Simulation summary

When Co3 Ni1 (P63/mmc) is calculated with r2SCAN, harmonic, the ratio of the lowest phonon gap's upper edge to its lower (1 if there is no gap) by r2SCAN is 1, the zero-point energy by r2SCAN is 40.2 meV per atom and the vibrational entropy at 298 K by r2SCAN is 104.0 J/(mol K).

When As1 La2 Ni2 P1 (P-6m2) is calculated with PBEsol+DMFT, the electronic heat capacity coefficient γ is 6.984 mJ/(mol K²).